Within r²SCAN, Cd3 S3 Se1 Zn1 (space group R3m) is found to have a lowest optical phonon at the zone centre (negative if imaginary) of 50.65 cm⁻¹, a mean lattice thermal conductivity at 300 K of 8.242 W/(m K), a lattice thermal conductivity across the c axis at 300 K of 8.006 W/(m K), a lattice thermal conductivity along the c axis at 300 K of 8.713 W/(m K) and a mean lattice thermal conductivity at 300 K with a single isotope of each element of 8.442 W/(m K).